Simulation summary

SrMgCd2O4 (Pmn21)
functional: r2SCAN meta-GGA
G-modulus: 21 GPa
elastic modulus (E): 59 GPa

Hf$_2$Si$_2$W (#127)
functional: r2SCAN meta-GGA
G-modulus: 126 GPa
elastic modulus (E): 310 GPa

Ti3NiPd3As4 (Pm)
functional: r2SCAN meta-GGA
G-modulus: 56.2 GPa
elastic modulus (E): 149 GPa
ν: 0.32
ρ: 7.66 g cm⁻³
bulk modulus −V(∂P/∂V): 139 GPa
universal anisotropic index: 0.25

CuMnO$_4$V (#63)
functional: r²SCAN+U
G-modulus: 42.4 GPa
elastic modulus (E): 114 GPa
ν: 0.34
ρ: 4.79 g cm⁻³
bulk modulus −V(∂P/∂V): 120 GPa
universal anisotropic index: 0.35

Al$_7$Ca$_3$Pd$_4$ (#12)
functional: r2SCAN meta-GGA
G-modulus: 39.8 GPa
elastic modulus (E): 104 GPa
ν: 0.30
ρ: 4.67 g cm⁻³
bulk modulus −V(∂P/∂V): 87.1 GPa
universal anisotropic index: 0.55

BCDy$_2$ (#12)
functional: r2SCAN meta-GGA
G-modulus: 42 GPa
elastic modulus (E): 104 GPa

GaSY$_2$ (#63)
functional: r2SCAN meta-GGA
G-modulus: 54 GPa
elastic modulus (E): 134 GPa

Fe2Ni7 (P-31m)
functional: r2SCAN meta-GGA
G-modulus: 90.2 GPa
elastic modulus (E): 236 GPa
ν: 0.31
ρ: 8.91 g cm⁻³
bulk modulus −V(∂P/∂V): 207 GPa
universal anisotropic index: 1.3

Mg2FeRuAs2 (C2/m)
functional: r2SCAN meta-GGA
G-modulus: 44.0 GPa
elastic modulus (E): 115 GPa
ν: 0.31
ρ: 5.92 g cm⁻³
bulk modulus −V(∂P/∂V): 99.3 GPa
universal anisotropic index: 0.13

Ge$_3$In$_3$La$_2$ (#47)
functional: r2SCAN meta-GGA
G-modulus: 31.3 GPa
elastic modulus (E): 80.5 GPa
ν: 0.29
ρ: 7.14 g cm⁻³
bulk modulus −V(∂P/∂V): 63.1 GPa
universal anisotropic index: 0.10

CaFeMn$_2$O$_{10}$Sr$_3$ (#107)
functional: r²SCAN+U
G-modulus: 93.6 GPa
elastic modulus (E): 233 GPa
ν: 0.25
ρ: 5.24 g cm⁻³
bulk modulus −V(∂P/∂V): 153 GPa
universal anisotropic index: 0.05

CaMg$_2$Pd (#63)
functional: r2SCAN meta-GGA
G-modulus: 19 GPa
elastic modulus (E): 51 GPa